Task: estimate the HSE06 result for WCo4Ga3 (space group P4/mmm).
Answer: volume of the unit cell (Z = 1) 93.41 Å³

Q: What does SevenNet-l3i5 (machine-learned potential) give for Ti4CrMoNi2 (space group P4/mmm, no. 123)?
A: The cell volume is 114.0 Å³, the number of atoms in the cell is 8 and the volume per atom is 14.25 Å³.

Task: estimate the vdW-DF result for BaCd2Sb2 (space group P-3m1, no. 164).
Answer: cell volume V 177.3 Å³, number of atoms in the cell 5 and volume per atom 35.45 Å³

Q: What does LDA give for SrSbO2Cl (space group Cmcm, no. 63)?
A: The volume of the conventional unit cell is 357.7 Å³ and the number of atoms in the cell is 20.

Task: estimate the PET-OMat-S (machine-learned potential) result for IrPtSi2 (space group Pmm2, no. 25).
Answer: volume of the conventional unit cell 172.4 Å³ and number of atoms in the cell 12

Q: What does MACE-MPA-0+D3(BJ) (machine-learned potential) give for Sn2CO2 (space group I-4m2, no. 119)?
A: The unit cell volume is 148.4 Å³, the number of formula units Z is 2 and the volume per atom is 14.84 Å³.

Task: estimate the r2SCAN result for Sc3IrPd2 (space group P4/mmm).
Answer: unit-cell volume (6 atoms) 104.4 Å³ and volume per atom 17.40 Å³

Q: What does r2SCAN give for Y2Cu3Ga4Al (space group P-4m2, no. 115)?
A: The unit-cell volume (Z = 1) is 171.6 Å³.

Task: estimate the r2SCAN result for TiMo3Mn2B4 (space group Amm2, no. 38).
Answer: volume of the conventional unit cell (Z = 2) 213.0 Å³

Task: estimate the SevenNet-0 (machine-learned potential) result for MgCd4HgSe3S3 (space group Cm, no. 8).
Answer: cell volume 665.0 Å³ and number of formula units Z 2

Task: estimate the r²SCAN+rVV10 result for Pb5SnO8 (space group P2/m, no. 10).
Answer: unit cell volume (Z = 1) 224.0 Å³

Task: estimate the CAM-B3LYP result for Pb2Sn2SeS3 (space group Cmmm, no. 65).
Answer: volume of the unit cell 440.8 Å³ and number of atoms in the cell 16

Task: estimate the r²SCAN+D3 result for Cs2PdSe8 (space group I41/acd, no. 142).
Answer: unit cell volume 2917 Å³ and number of formula units Z 8

Q: What does r2SCAN give for YHf9Re3Os (space group P63/mmc, no. 194)?
A: The volume of the unit cell is 572.0 Å³ and the number of atoms in the cell is 28.

Task: estimate the r2SCAN result for ScAl2Ga3As6 (space group P31m, no. 157).
Answer: unit cell volume (12 atoms) 285.7 Å³

Q: What does r²SCAN+U give for CaLa3Mn2TiNbO12 (space group P21, no. 4)?
A: The conventional cell volume (40 atoms) is 512.0 Å³ and the volume per atom is 12.80 Å³.